Computed values

r2SCAN gives a (100) film of Fe4Pd4Ni5 (about 9 Å thick (on the ordered crystal's own axes), with Pt for the outermost Fe) a density of states within about 0.2 eV of the Fermi level of 0.705 states/eV per atom, a spin polarisation near the Fermi level of -63.82 % and a largest spin moment on one atom of 3.414 μB.